DFT results

triclinic Ga2 S3 Te1 Zn1 (P1) by DFT-r2SCAN -> effective mass of electrons at an angle of 7° to [111̄] 0.21 mₑ, effective mass of electrons at an angle of 4° to [11̄0] 0.24 mₑ, effective mass of electrons at an angle of 6° to [111] 0.29 mₑ
rhombohedral Ag1 B1 Zn2 (R3m) by PET-OMat-S (machine-learned potential) -> bulk modulus K 91 GPa
a-Ge–Sb–Te (32 at.% Ge, 34 at.% Sb and 34 at.% Te) by r2SCAN+rVV10 (remark: a learned potential made the glass) -> ρ 5.73 g/cm^3
hexagonal Zr (101̄1) on cubic InP (110) by r2SCAN+rVV10 (remark: this method failed a lab check: work of separation) -> interface separation energy 3.08 J/m²
orthorhombic In3 Mg2 Ni1 (Cmcm) by DFT-r2SCAN -> wavelength of the reflectance dip 690 nm, reflectance at the dip minimum 63 %
LaYAg3 (Cmcm) by DFT-r2SCAN -> number of electrons in occupied 5d states per La atom 2.3, normalized first moment of the occupied La 5d projected density of states about EF -1.99 eV, number of electrons in occupied 4f states per La atom 0.1, normalized first moment of the occupied La 4f projected density of states about EF -1.77 eV, number of electrons in occupied 4d states per Y atom 2.0, normalized first moment of the occupied Y 4d projected density of states about EF -1.70 eV
monoclinic Cs1 O4 Pr1 Si1 (P2₁/m) by DFT-HSE06 (remark: 4f levels left out) -> computed minimum direct energy gap 6.25 eV
tetragonal hafnium monosulfide (HfS) (I4₁md), at the lattice parameters of TiS by BLYP -> minimum optical phonon frequency ω_min at the Γ point (imaginary modes negative) 134.6 1/cm
orthorhombic Cd5 P1 Ru6 (Immm), 10 GPa by DFT-PBEsol -> magnetic moment 0.00 μ_B/atom
orthorhombic O8 Ta2 Zn3 (Cmce) by DFT-PBEsol -> Debye temperature from elastic wave velocities 348.4 K
InAl3As3P (Amm2) by DFT-HSE06 -> mass density 3.990 g/cm^3, average nearest-neighbor distance 2.458 Å, lattice parameter a 4.048 Å, lattice parameter b 8.102 Å, cell parameter along the c axis 11.46 Å, mean bond length between the P site and its 4 nearest neighbours 2.441 Å
monoclinic Na1 O6 Pa1 Sr1 Zr1 (P2₁) by DFT-HSE06 -> computed minimum direct energy gap 5.49 eV, computed fundamental gap including spin–orbit effects 5.13 eV
orthorhombic Ba1 Cl4 Zn1 (Pbcn) by HSE12 -> computed band gap 6.59 eV
cubic Ag1 Mg1 Y2 (Fm3̄m), copper substituting for silver, 1 in every 8 substituted by HISS -> near-Fermi-level density of states (DOS, window half-width ≈ 0.4 eV) 0.652 states/eV per atom
trigonal Ag1 Au2 Sc1 Zn2 (P3̄m1) by DFT-r2SCAN -> D(EF) with spin-orbit interaction 0.39 per eV per atom
tetragonal Ca1 Ga3 La2 Pd4 (P4̄m2) by DFT-r2SCAN -> number of electrons in occupied 4s states per Ga atom 1.3, normalized first moment of the occupied Ga 4s projected density of states about EF -6.46 eV, number of electrons in occupied 4p states per Ga atom 2.3, normalized first moment of the occupied Ga 4p projected density of states about EF -2.34 eV